r2SCAN predicts that Sr12Si3GeO4 (Pm, no. 6) has an average distance d_avg from Si to the 8 nearest atoms of 3.378 angstrom and an average distance d_avg from Ge to the 8 nearest atoms of 3.381 angstrom.